According to r2SCAN, YTaPd6 (P4/mmm) has an ε′(633 nm) of 22 and an imaginary part of the dielectric function at 633 nm of 37.

At the r2SCAN level, TiPtZn2 (P21/m, No. 11) shows an ε′(633 nm) of -2.6 and an imaginary part of the dielectric function at 633 nm of 22.

At the r2SCAN level, Pd4AgSn (C2/m, No. 12) shows an ε′(633 nm) of -8.1 and an imaginary part of the dielectric function at 633 nm of 14.

According to r2SCAN+rVV10, Sn4Te3Se (Cmmm) has an ε′(633 nm) of -15 and an imaginary part of the dielectric function at 633 nm of 54.

According to r2SCAN, HfZrPt6 (P4/mmm, No. 123) has an ε′(633 nm) of 12 and an imaginary part of the dielectric function at 633 nm of 40.

According to r2SCAN, SmFeB4 (Pbam) has an ε′(633 nm) of 4.8 and an imaginary part of the dielectric function at 633 nm of 16.

According to r2SCAN, MgCo6Ge6 (P6/mmm) has an ε′(633 nm) of 3.7 and an imaginary part of the dielectric function at 633 nm of 14.

At the r2SCAN level, BaYAu2Ge2 (P-3m1, No. 164) shows an ε′(633 nm) of 0.28 and an imaginary part of the dielectric function at 633 nm of 20.

According to r2SCAN, TaNbIr6 (P4/mmm, No. 123) has an ε′(633 nm) of 26 and an imaginary part of the dielectric function at 633 nm of 36.

At the r2SCAN level, La3Ru2Cu (P4/mmm) shows an ε′(633 nm) of 0.33 and an imaginary part of the dielectric function at 633 nm of 23.

At the r2SCAN level, La2Rh4Ga3 (Cmce, No. 64) shows an ε′(633 nm) of 2.7 and an imaginary part of the dielectric function at 633 nm of 21.

According to r2SCAN, Sr3Ag8 (Immm, No. 71) has an ε′(633 nm) of -9.9 and an imaginary part of the dielectric function at 633 nm of 9.3.

According to r2SCAN, Sc2TiGaC (P4/mmm, No. 123) has an ε′(633 nm) of 15 and an imaginary part of the dielectric function at 633 nm of 21.

According to r2SCAN, Zr2PtBe2 (P4/mbm) has an ε′(633 nm) of 3.3 and an imaginary part of the dielectric function at 633 nm of 22.

According to r2SCAN, Ba4Zn3Ga (Pmm2, No. 25) has an ε′(633 nm) of -3.2 and an imaginary part of the dielectric function at 633 nm of 15.

At the r2SCAN level, ZrIr6Ga5 (Cmmm, No. 65) shows an ε′(633 nm) of 5.3 and an imaginary part of the dielectric function at 633 nm of 16.